{"compound": "HfTiZr2S6Se2", "space_group": "Cm", "method": "optB88-vdW", "remark": "doubtful: it includes the strain energy of another functional's geometry", "alloy formation enthalpy from the Pm parent compounds HfZrS3Se and TiZrS3Se [meV/atom]": 3.983}